First-principles data

WPt (Pmma) by r2SCAN → conventional cell volume 61.00 Å³, number of formula units Z 2
SrMgAgBi (F-43m) by PET-OMAD-S (machine-learned potential) → cell volume V 418.7 Å³, number of atoms in the cell 16, volume per atom 26.17 Å³
ordered Sr0.5Ca0.5TiO3 (Cmcm) by rigid-ion Morse (force field) → volume of the unit cell (40 atoms) 467.6 Å³
AuLaO2 (R-3m) by WC → conventional cell volume (hexagonal axes, 12 atoms) 230.1 Å³
YSi2 (P6/mmm) by rev-vdW-DF2 → volume of the conventional unit cell 57.03 Å³, number of atoms in the cell 3
Ti4SiGe3 (Cm) by PET-MAD-S 1.6 (machine-learned potential) → unit cell volume 251.6 Å³, number of formula units Z 2
LiI (I4/mmm) by LDA → unit cell volume 236.2 Å³, number of atoms in the cell 8
ZrVWC2 (R3m) by SevenNet-l3i5 (machine-learned potential) → unit-cell volume (hexagonal axes, 15 atoms) 187.3 Å³
TiPd5Se (P4/mmm) by r2SCAN → unit cell volume 113.1 Å³, number of atoms in the cell 7, volume per atom 16.16 Å³
Li3TaSe4 (P-43m) by r2SCAN+rVV10 → unit cell volume (Z = 1) 236.6 Å³
fluorite-type NbH2 by PBE → unit-cell volume (Z = 4) 94.57 Å³
wurtzite CuCl by PBE+D3 → unit cell volume 77.27 Å³, number of atoms in the cell 4
Bi2InS4Cl (C2/m) by vdW-DF3-opt2 → unit cell volume (Z = 2) 371.5 Å³, volume per atom 23.22 Å³
CrCl2 (Pnn2) by optB88-vdW → unit cell volume 132.3 Å³, number of formula units Z 2
Co7Si6O12Cl14 (P3) by r2SCAN+U+rVV10 → unit-cell volume (Z = 2) 1399 Å³
ordered Sr2InAu3Sn1.5Ge2.5 (Fmm2) by PBEsol → conventional cell volume (80 atoms) 1836 Å³, volume per atom 22.95 Å³